First-principles data

GeIr2Pd4 (P4/mmm)
functional: r²SCAN
unit cell volume: 107.6 Å³
number of atoms in the cell: 7

NiCu2Be2 (P4/mbm)
functional: r²SCAN
cell volume V: 97.20 Å³
number of formula units Z: 2

C2ClNO (P-1)
functional: rev-vdW-DF2
volume of the unit cell: 176.4 Å³
number of atoms in the cell: 10
volume per atom: 17.64 Å³

Zr2PdCu (P4/mmm)
functional: r²SCAN
unit cell volume (4 atoms): 71.63 Å³

AsI6InNa2 (R3)
functional: r²SCAN+D3(BJ)
conventional cell volume (hexagonal axes): 1135 Å³
number of formula units Z: 3

FeCo5 (P-3m1)
functional: r²SCAN
volume of the conventional unit cell: 66.66 Å³
number of atoms in the cell: 6

Ca2SnSrTe4 (Cm)
functional: r²SCAN
volume of the unit cell (Z = 2): 547.2 Å³

GeInN2V4 (P-6m2)
functional: GGA-PBEsol
volume of the conventional unit cell: 96.51 Å³
number of formula units Z: 1
volume per atom: 12.06 Å³

AgAu4Pd4 (I4/mmm)
functional: PET-MAD-S 1.6 (machine-learned potential)
volume of the unit cell (Z = 2): 295.0 Å³

Ge2PbSi (P-4m2)
functional: GGA-PBE
conventional cell volume (4 atoms): 108.2 Å³

PZO (PbZrO3) (Amm2)
functional: MACE-MPA-0 (machine-learned potential)
unit-cell volume (Z = 2): 152.6 Å³

C6MoTaW4 (P3m1)
functional: PET-MAD-S 1.6 (machine-learned potential)
cell volume: 155.6 Å³
number of formula units Z: 1

As4Ba3Ge2 (C2/c)
functional: r²SCAN+rVV10
unit cell volume (36 atoms): 1117 Å³
volume per atom: 31.04 Å³

CGe3Pb2 (P3m1)
functional: HSE06
cell volume: 145.2 Å³
number of formula units Z: 1

AlCu2GaS4 (I-4)
functional: r²SCAN
volume of the conventional unit cell: 295.7 Å³
number of formula units Z: 2
volume per atom: 18.48 Å³

AlF6NaTl2 (Fm-3m)
functional: r²SCAN
unit cell volume: 572.0 Å³
number of formula units Z: 4

MoPb3O8 (Immm)
functional: SevenNet-l3i5 (machine-learned potential)
cell volume V: 353.5 Å³
number of formula units Z: 2

AlC2Nb3 (P63/mmc)
functional: PET-OMat-S (machine-learned potential)
cell volume V (Z = 2): 164.5 Å³

CsCr2F6 (Imma)
functional: r²SCAN+U+rVV10
cell volume V (Z = 4): 566.6 Å³

TaSe2 (P-6m2)
functional: r²SCAN+D3(BJ)
unit cell volume: 264.5 Å³
number of formula units Z: 4

bcc sulphur hexafluoride (Im-3m)
functional: r²SCAN+D3(BJ)
remark: doubtful: two programs disagree under rVV10
unit-cell volume: 192.1 Å³
number of atoms in the cell: 14
volume per atom: 13.72 Å³

MgInBr3 (Pnma)
functional: HSE06+D3
volume of the conventional unit cell: 546.2 Å³
number of formula units Z: 4
volume per atom: 27.31 Å³

Ga2O6Sr3 (R-3m)
functional: r²SCAN
conventional cell volume (hexagonal axes): 1605 Å³
number of formula units Z: 9
volume per atom: 16.21 Å³

La2PCl3 (Pn-3m)
functional: r²SCAN+rVV10
unit cell volume (Z = 2): 324.2 Å³

GaLa3Zn2 (P4/mmm)
functional: r²SCAN+SOC
unit cell volume (Z = 1): 159.5 Å³
volume per atom: 26.59 Å³

Hg5Mg3S5Te3 (P3m1)
functional: PET-OMat-S (machine-learned potential)
cell volume: 466.2 Å³
number of formula units Z: 1
volume per atom: 29.13 Å³

Pb2S4SnZn (P4/mmm)
functional: SOGGA
cell volume: 183.1 Å³
number of formula units Z: 1

AlMn2V3 (P4/mmm)
functional: r²SCAN+rVV10
unit cell volume (6 atoms): 74.09 Å³
volume per atom: 12.35 Å³

BiCdI6Rb (P312)
functional: LDA
remark: doubtful: it relaxed to a cell whose proportions differ from the given one's by over 8%
volume of the conventional unit cell (9 atoms): 378.2 Å³
volume per atom: 42.03 Å³

indium monoxide (InO) (I4/mmm)
functional: MACE-MPA-0 (machine-learned potential)
volume of the unit cell (Z = 4): 152.2 Å³

CNSc2 (P4/mmm)
functional: PET-MAD-S 1.6 (machine-learned potential)
cell volume V: 47.92 Å³
number of formula units Z: 1

Ce3Si2 (P4/mbm)
functional: r²SCAN
unit cell volume: 257.6 Å³
number of atoms in the cell: 10
volume per atom: 25.76 Å³